At the r2SCAN meta-GGA level, orthorhombic YBC (Cmcm) shows a spectral width of the hyperbolic region of 0.00 eV, a CIELAB chroma of 11, a color coordinate L* of 73, a CIELAB red–green component of -5, a b* color value (+ yellow, − blue) of 10 and a lowest plasma energy ħω_p over all polarisations of 3.33 eV.